Computed values

r2SCAN run on Sr2CuO4 (space group I4/mmm) finished: unit-cell volume (Z = 2) = 181.6 Å³